First-principles data

With PBEsol, we obtain for RhNiAl₂ (space group #123) a lattice constant a of 2.931 Å, a lattice constant c of 5.807 Å, a density of 7.175 g/cm³, a mean distance to the nearest neighbour of 2.513 Å and a shortest distance from Rh to another atom of 2.567 Å.

Calculations on BaGd₂Cl₈ (space group #12) with r2SCAN+rVV10 yield an energy above hull of 21 meV/atom, a cohesive energy of 4.71 eV/atom and a density of 4.48 g/cm³.

Calculations on ErNi2Ge2 (space group I4/mmm) with r2SCAN (remark: metallic, and in good metals electrons carry most of the heat) yield an electronic thermal conductivity by Wiedemann Franz at 300 K of 32 W/(m K), a bulk over shear modulus of 2.52, a longitudinal sound speed of 4.73 km/s, a transverse sound speed of 2.41 km/s, a mean sound speed of 2.70 km/s, a Debye temperature of 322 K and a minimum lattice thermal conductivity of 0.85 W/(m K).

With r2SCAN, we obtain for Sr₂MgRhZn₆ (space group #166) a mean Bader basin volume (Sr) of 21.5 Å³, a mean Bader basin volume (Mg) of 8.9 Å³, a mean Bader basin volume (Rh) of 23.9 Å³ and a mean Bader basin volume (Zn) of 23.4 Å³.

Calculations on La₄In₃Ge (space group #25) with r2SCAN yield an elastic constant (C44) of 23.2 GPa, an elastic constant (C55) of 19.7 GPa and an elastic constant (C66) of 52.8 GPa.

Calculations on WSi₃C₄ (space group #38) with HSE06 yield a bulk modulus of 228 GPa.

Calculations on CsIn2WF8 (space group P-1) with r2SCAN+U yield an energy above hull of 213 meV/atom and a density of 5.15 g/cm³.

Calculations on BaSrPd₂P₂ (space group #164) with r2SCAN yield a wavelength (dip in reflectance) of 530 nm and a reflectance (dip in reflectance) of 35 %.